v2-sregTM gives trigonal TiPt2SSe5 (P3m1) (+3% equibiaxial strain in (0001), other strain components zero) (remark: doubtful: the average over energy may be far from the value at the Fermi level itself, and can even change the other way) a DOS within ~0.2 eV of EF of 0.186 states/eV per atom.

DFT (LDA) gives Ni2HfAs2 (P-3m1) a DOS within ~0.2 eV of EF of 0.587 states/eV per atom.